{"formula": "ordered Cd0.25Mg0.5Zn0.25Te", "sg": "Pmm2, no. 25", "xc": "MS1", "cell volume (8 atoms) [Å³]": 262.9}
{"formula": "InAuPtSr", "sg": "R3m, no. 160", "xc": "r²SCAN", "cell volume (hexagonal axes, Z = 3) [Å³]": 295.6, "volume per atom [Å³]": 24.63}
{"formula": "ThLiSi", "sg": "P-62m, no. 189", "xc": "r²SCAN", "unit cell volume (Z = 3) [Å³]": 195.5}
{"formula": "AgAlS2", "sg": "P63/mmc", "xc": "PET-MAD-S 1.6 (machine-learned potential)", "unit cell volume [Å³]": 157.6, "number of formula units Z": 2}
{"formula": "Ba3PbS", "sg": "R-3", "xc": "GGA-PBE", "volume of the unit cell (hexagonal axes) [Å³]": 1391, "number of atoms in the cell": 30}
{"formula": "MgHg7S4Se4", "sg": "P3m1", "xc": "GGA-PBEsol", "cell volume V [Å³]": 428.9, "number of formula units Z": 1, "volume per atom [Å³]": 26.81}
{"formula": "TlNaCl4", "sg": "I-42m, no. 121", "xc": "r²SCAN+rVV10", "cell volume V (12 atoms) [Å³]": 336.0, "volume per atom [Å³]": 28.00}
{"formula": "SiSn", "sg": "P3m1", "xc": "PET-OMat-S (machine-learned potential)", "unit cell volume [Å³]": 334.6, "number of formula units Z": 6, "volume per atom [Å³]": 27.89}
{"formula": "Sb3Ga2N5", "sg": "I-4m2, no. 119", "xc": "GGA-PBEsol", "unit cell volume (20 atoms) [Å³]": 301.0, "volume per atom [Å³]": 15.05}
{"formula": "AlBP2", "sg": "Pmn21, no. 31", "xc": "GGA-PBEsol", "conventional cell volume (Z = 2) [Å³]": 124.1}
{"formula": "CrMn2Cl6", "sg": "C2/m, no. 12", "xc": "r²SCAN+U", "unit-cell volume [Å³]": 434.0, "number of formula units Z": 2}
{"formula": "Pb2SbAuTe5", "sg": "P3m1, no. 156", "xc": "DFT-LDA", "unit cell volume (9 atoms) [Å³]": 260.7}